{"compound": "BaNiO3", "space_group": "P63/mmc", "system": "temperature: 300, mass of: Ba, mass: 40.0", "method": "Boltzmann equation in PET-MAD, on a structure that the potential relaxed and DFT didn't, with Ba's mass set to 40", "κC/(κP + κC) at T = 300 K (MLIP-based phonon BTE, mass substitution on one element) [%]": 1.88, "relative contribution of four-phonon processes to the scattering of heat-carrying modes at 300 K, from the Boltzmann transport equation with a machine-learned potential and one element's atomic mass modified [%]": 10.9, "phonon mean free path at 50% cumulative lattice thermal conductivity at 300 K (BTE, machine-learning potential, one element's mass changed) [nm]": 22.7, "κ_lat(300 K) along the a axis from the BTE with MLIP force constants and mass substitution on one element [W m-1 K-1]": 4.18, "BTE-calculated LTC along the b axis at 300 K using a machine-learned force field with one element assigned a different mass [W m-1 K-1]": 4.18, "c-axis lattice thermal conductivity κl at T = 300 K from Boltzmann transport with a machine-learning force field (MLFF) and a modified mass for one atomic species [W m-1 K-1]": 34.76}